Simulation summary

| formula | symmetry | system | method | remark | result | experimental value |
|---|---|---|---|---|---|---|
| GaMgNO | Pca21 | - | HSE06 | - | calculated band gap 3.43 eV | - |
| Ag4FS | P-1 | - | r²SCAN | - | electron mass (at 18° from [11−1]) 0.25 m_e; electron mass (at 12° from [1−10]) 0.42 m_e; electron mass (at 12° from [011]) 1.4 m_e | - |
| CaPtSi2 | Cmcm | - | r²SCAN | - | interband ε2 (3 eV) 12; interband ε2 (5 eV) 9.8 | - |
| F2Ga6IO14Sb | P1 | - | optB86b-vdW | - | density 6.08 g/cm³; energy above competing phases 28 meV/atom | - |
| Cd4HgS5 | R3m | - | AMSET without the carriers' screening of phonons (r2SCAN's bands fitted to HSE06's, with spin-orbit coupling) | - | share of polar phonons in the pure crystal's scattering of holes at 600 K 91 %; ratio of the best axis's peak power factor with holes at 600 K by AMSET to the worst axis's at that doping 2.2; peak power factor with holes at 600 K by AMSET along the best axis 5.9 μW/(cm K²); conductivity with 10¹⁹ holes per cm³ at 600 K by AMSET 7 S/cm; mobility with 10¹⁹ holes per cm³ at 600 K by AMSET 4 cm²/(V s) | - |
| C11H11NOS2 | P-1 | - | r2SCAN+rVV10 | - | energy above hull 180 meV/atom; cohesive energy 4.87 eV/atom; density 1.51 g/cm³ | - |
| AgInMg2Se4 | I-42m | self-trapped hole (STH) | r2SCAN+rVV10 | no self-trapped carrier was found | trapping energy 0.00 eV | - |
| Cu2S | Pn-3m | - | LDA | - | lowest optical phonon at the zone centre (negative if imaginary) -52.91 cm⁻¹ | - |
| CaRhGeSi2 | I4mm | (100) surface, 6.2 Å film | HSE06 | doubtful: it includes the strain energy of another functional's geometry | surface energy 1.02 J/m² | - |
| NbS3Se5W3 | P3m1 | - | r2SCAN+D3(BJ) | - | lattice constant a 3.283 Å; lattice constant c 25.50 Å; density 7.922 g/cm³; mean distance to the nearest neighbour 2.495 Å; shortest distance from W to its first shell of neighbours 2.423 Å; longest distance from W to its first shell of neighbours 2.534 Å | - |
| rock-salt TlBr | Fm-3m | - | r2SCAN+rVV10 | - | electron density of states mass 0.80 m_e; effective density of conduction states at 300 K 1.8e+19 per cm³; distance to the next conduction band 2.09 eV; hole mass 0.42 m_e; hole density of states mass 1.0 m_e; effective density of valence states at 300 K 2.6e+19 per cm³ | TlBr (cubic, Pm-3m): hole mass 0.7 m_e (polaron) |
| CsTl2NpBr6 | P21/c | - | r2SCAN+U | - | site moments (Np) 3.78 μB | - |
| F6GeNi | R-3 | - | r2SCAN+U | - | bulk modulus 41 GPa | - |
| FrNbRaSe4 | P21/m | - | r2SCAN+rVV10 | - | energy of formation -1.50 eV per atom | - |
| BaSrPdO3 | C2/m | - | r²SCAN | - | energy of formation -2.24 eV per atom | - |
| Ba3Ca5 | P4mm | - | r²SCAN | - | mean Bader basin volume (Ba) 47.9 Å³; mean Bader basin volume (Ca) 53.4 Å³ | - |
| FeNiTa | Imma | - | r²SCAN | - | energy of formation -0.12 eV per atom | - |
| SnV | P6/mmm | +2% (10-10) biaxial strain | PBEsol+DMFT | - | largest lasting moment of a d shell in the paramagnet 0.561 μB; largest instantaneous moment of a d shell 2.014 μB; mass enhancement of the quasiparticles 1.617 | - |
| InNi2Pr | Pmma | - | r²SCAN | - | mean Bader basin volume (Pr) 21.1 Å³; mean Bader basin volume (Ni) 14.4 Å³; mean Bader basin volume (In) 25.7 Å³ | - |
| BeTe (beryllium telluride) | F-43m | applied [110]–[001] shear of +4.5% | DD-RSH-CAM | - | calculated smallest direct gap 4.167 eV | unstrained BeTe (zinc blende, F-43m): smallest direct gap 4.1 eV (300 K, optical reflection) |
| Rh5SnY2Zn2 | P4/mbm | - | r²SCAN | - | states at the Fermi level per eV per atom of its element (Y 4d) 0.39; states at the Fermi level per eV per atom of its element (Rh 4d) 0.53; states at the Fermi level per eV per atom of its element (Zn 3d) 0.017; states at the Fermi level per eV per atom of its element (Sn 5s) 0.048; states at the Fermi level per eV per atom of its element (Sn 5p) 0.47 | - |
| Nb2MoSe6 | C2/m | - | r2SCAN+rVV10 | - | mean Bader charge (Nb) 1.62 e; mean Bader charge (Mo) 0.90 e; mean Bader charge (Se) -0.69 e | - |
| Mo3Cu4Al4 | Cm | Ag substituting for Cu (site 4 of 4), 1 in 12 | HSE12s+SOC | - | density of states within about 0.4 eV of the Fermi level 0.356 states/eV per atom | - |
| AgAuO2 | P21/c | Cd on Ag's site, in equilibrium with the phases into which the crystal would decompose | r2SCAN with HSE06 band edges | further charges may be stable | formation energy with Fermi level at valence band top (charge 0) 1.91 eV | - |